formula	space group	system	functional	remark	result
zirconium niobium vanadium nitride (ZrNbV2N4)	P4/mmm	-	r²SCAN	-	lattice constant a 3.100 Å; lattice constant c 8.747 Å; density 6.756 g/cm³; mean distance to the nearest neighbour 2.156 Å
In4GaAsSb4	Imm2	at 6 GPa	PBE0	-	volume 29.3 Å³/atom
Ta-terminated ε-Fe2N-type Ta2N (10−11)/Zn (0001) interface	-	-	r²SCAN+rVV10	-	work of separation 3.19 J/m²; work of adhesion (at most twice the metal's surface energy) 1.15 J/m²; contact angle 0 degrees; spacing 1.67 Å
Ti6Au2ON	Fm-3m	-	r²SCAN	-	site moments (Ti) 0.31 μB; site moments (Au) 0.03 μB; site moments (N) -0.04 μB
intermetallic FeIr2Al4	R-3m	-	r²SCAN	-	absorption of a small sphere in water (400 to 700 nm) 22 μm²/μm³; absorption of a small sphere in water (700 to 1350 nm) 4.8 μm²/μm³
P63/mmc AuSn(0001) on I41/amd CaCrO4(100)	-	-	r²SCAN+rVV10	-	shortest distance across 2.16 Å; interface dipole -0.742 eV
Mg3Cd3S2Se4	P3m1	neutral selenium self-interstitial, 36-atom cell	RS-DDH	-	calculated widest gap near the Fermi level 2.442 eV; calculated gap between filled and empty levels 2.442 eV
HgZn4S2Te3	Cm	-	HISS+SOC	-	calculated smallest direct gap 1.512 eV
potassium oxide (K6O)	P6_3/m	-	r²SCAN, for the best-conducting or the mean polarisation	-	energy of the lowest plasmon for the best-conducting or the mean polarisation 3.07 eV
cesium nickel hydride (Cs2NiH4)	I4/mmm	(100) surface, 15.2 Å film	r²SCAN	-	surface energy 0.21 J/m2
zinc oxide (ZnO)	-	lithium-silver pair (Li_Zn–Ag_Zn)	r²SCAN	-	transition level above valence band (0/-1) 0.17 eV; transition level above valence band (-1/-2) 1.04 eV
glassy (Ga2O3)0.274(MgO)0.43(In2O3)0.207(SnO2)0.089	-	-	r²SCAN+rVV10	a learned potential made the glass; this method failed its lab check; its conductivities tend to be low	Allen-Feldman thermal conductivity (600 K) 0.967 W/(m K)
intermetallic Ti7In	Fm-3m	-	GGA-PBEsol	without LO-TO splitting	highest zone-center phonon 234 cm-1
intermetallic Ru2Pt7	P-31m	-	SevenNet-0 (machine-learned potential)	without LO-TO splitting	highest zone-center phonon 194 cm-1
NiGeS	P2_13	temperature: 300	r²SCAN+rVV10	-	lattice thermal conductivity in its best direction at 300 K by the Boltzmann equation in r2SCAN 18.76 W/(m K); mean lattice thermal conductivity with one isotope of each element at 300 K by the Boltzmann equation in r2SCAN 20.20 W/(m K); share of the heat-carrying phonons' scattering that is by four-phonon collisions at 300 K by the Boltzmann equation in r2SCAN 3.0 %; free path beyond which half of the heat is carried at 300 K by the Boltzmann equation in r2SCAN 111.6 nm; lattice thermal conductivity along a at 300 K by the Boltzmann equation in r2SCAN 18.76 W/(m K); lattice thermal conductivity along b at 300 K by the Boltzmann equation in r2SCAN 18.76 W/(m K)
InHf4N2S	P-6m2	-	r²SCAN	-	field gradient Vzz (In) -22.4 ×10²¹ V/m²; field gradient's asymmetry (In) 0.00; quadrupole coupling size (In) 418 MHz; highest NQR line (In) 69.7 MHz; field gradient Vzz (N) -0.03 ×10²¹ V/m²; field gradient Vzz (S) 5.28 ×10²¹ V/m²
RbAuPo	P6_3/mmc	-	r²SCAN+rVV10	-	volume 35.0 Å³/atom
C14H22	P2_1/c	-	HSE	-	calculated band gap 5.39 eV
nickel germanide (Ni5Ge3)	C2/c	-	r²SCAN	-	elastic constant (C11) 274 GPa; elastic constant (C12) 121 GPa; elastic constant (C13) 127 GPa; elastic constant (C22) 300 GPa; elastic constant (C23) 127 GPa; elastic constant (C33) 273 GPa
Na4IrO4	I4/m	-	r²SCAN	-	quadrupole coupling size (O) 4.61 MHz; highest NQR line (O) 1.36 MHz
hexagonal V2AlC (0001) grown on cubic PbS (100)	-	-	r²SCAN+rVV10	this method failed a lab check: work of separation	work of separation 3.10 J/m²
molybdenum silicide (MoSi2)	Fddd	-	r²SCAN	-	calculated band gap 0.00 eV
hexagonal Ti2AlC (0001) grown on tetragonal SrCu2O2 (100)	-	-	r²SCAN+rVV10	this method failed a lab check: work of separation	work of separation 3.61 J/m²
magnesium cadmium sulfide (Mg2CdS3)	Fdd2	-	r²SCAN	-	volume 23.5 Å³/atom